First-principles data

## K3PaF8 (space group I4/mmm, No. 139)
r²SCAN results
gap slope with pressure: 43.7 meV/GPa
theoretical gap slope with log volume: -1.62 eV
theoretical least direct gap slope with log volume: -1.65 eV
hydrostatic bulk modulus: 37.2 GPa

## Cs2AuBr (space group P4/mmm)
r2SCAN+rVV10 results
electron density of states mass: 0.49 m_e
effective density of conduction states at 300 K: 8.5e+18 per cm³
distance to the next conduction band: 1.50 eV
hole mass: 0.65 m_e
hole density of states mass: 0.60 m_e
effective density of valence states at 300 K: 1.2e+19 per cm³

## copper(II) hexafluoroantimonate (CuSb2F12) (space group P-1, No. 2)
r2SCAN+rVV10 results
gap slope with pressure: -40.6 meV/GPa
theoretical gap slope with log volume: 1.13 eV
theoretical least direct gap slope with log volume: 1.17 eV
log moment slope with log volume: 0.06
hydrostatic bulk modulus: 28.0 GPa

## As2Se2Cl (space group P-1, No. 2)
r2SCAN+rVV10 results
hole mass (at 3° from [1−11]): 0.52 m_e
hole mass (at 27° from [10−1]): 1.5 m_e
hole mass (at 16° from [011]): 5.2 m_e

## Ca2CdTeO6 (space group R3, No. 146)
B1WC results
volume: 13 Å³ per atom

## Bi8Ti4O21 (space group C2)
r²SCAN results
electrons per atom (filled shells, O 2p): 4.9
band centre from the valence band top (filled shells, O 2p): -2.47 eV

## In3Ga3P2As4 (space group P3m1, No. 156)
HSE results
theoretical smallest direct gap: 0.845 eV

## aluminium nitride (AlN), Ge–Sc defect pair (GeAl–ScAl)
HSE results
remark: some electrons of Ge_Al–Sc_Al(-2) may be the host's own; shallow levels aren't counted
lowest stable charge: -2 e

## Sr4Hf3SnO12 (space group P-1), N on O's site, site 2i at 0.22 0.28 0.46
r2SCAN with HSE06 band edges results
zero phonon line (electron capture at charge 0): 3.68 eV
relaxation energy (electron capture at charge 0): 1.21 eV
mean phonon energy (electron capture at charge 0): 52 meV
lower bound on the Huang Rhys factor (electron capture at charge 0): 23.2
emission peak if radiative (electron capture at charge 0): 2.47 eV

## TbZn(100) (Pm-3m) on InSb(110) (F-43m)
r2SCAN+rVV10 results
shortest distance across: 2.97 Å
interface dipole: -1.28 eV

## Na2Cd3O4 (space group C2/m)
r²SCAN results
field gradient Vzz (Na): -1.80 ×10²¹ V/m²
field gradient's asymmetry (Na): 0.03
quadrupole coupling size (Na): 4.54 MHz
highest NQR line (Na): 2.27 MHz

## Tm19S24 (space group C2/m, No. 12)
r²SCAN results
bulk modulus: 74 GPa

## Lu6WS12 (space group R-3, No. 148)
HSE results
theoretical smallest direct gap: 1.349 eV

## Pd2Si (space group Fm-3m)
GGA-PBEsol results
density of states within about 0.2 eV of the Fermi level: 0.585 states/eV per atom
mean Fermi velocity: 5.586 10⁵ m/s

## interface of ZnSe0.5625S0.4375 with ZnTe0.375S0.625 grown on GaAs(001)
HSE06 + spin-orbit coupling results
electron barrier from the first layer into the second: 0.083 eV
hole barrier from the first layer into the second: -0.595 eV
theoretical first layer's gap: 2.542 eV
theoretical second layer's gap: 2.030 eV

## perovskite strontium hafnium sulfide (space group Pnma, No. 62)
r2SCAN + spin-orbit coupling results
undoped Seebeck coefficient with scattering by density of states (900 K): -427 μV/K

## Fe4ZnC (space group C2/c)
r²SCAN results
field gradient Vzz (Zn): 2.29 ×10²¹ V/m²
field gradient's asymmetry (Zn): 0.46
quadrupole coupling size (Zn): 6.76 MHz
highest NQR line (Zn): 1.95 MHz
field gradient Vzz (C): 0.39 ×10²¹ V/m²
field gradient's asymmetry (C): 0.67

## In5GaP4Sb2 (space group C222, No. 21)
HSE results
remark: without LO-TO splitting
top optical phonon: 332 cm⁻¹

## CdZnO2 (space group Cmc21)
r2SCAN shifted to the HSE06 gap results
refractive index at 589 nm (along a): 2.23
refractive index at 589 nm (along b): 2.23
refractive index at 589 nm (along c): 2.38

## Ir2AlSi (space group Fm-3m)
TM results
density of states within about 0.2 eV of the Fermi level: 1.050 states/eV per atom
mean Fermi velocity: 2.708 10⁵ m/s

## Mg3IrCu2 (space group P-3m1)
r²SCAN results
remark: metallic, and in good metals electrons carry most of the heat
bulk over shear modulus: 2.21
longitudinal sound speed: 4.68 km/s
transverse sound speed: 2.49 km/s
mean sound speed: 2.78 km/s
Debye temperature: 336 K
minimum lattice thermal conductivity: 0.88 W/(m K)

## ruthenium monoboride (RuB), (10-10) surface slab, thickness ≈ 12 Å
MS0 results
work function: 5.1 eV

## Sc16Mo7SeO48 (space group Fmmm), (100) surface
r²SCAN results
remark: may be polar
surface energy: 1.0 J/m²

## Ti2(PO4)2(SeO4) (space group Cc, No. 9)
r²SCAN results
theoretical least direct gap: 3.10 eV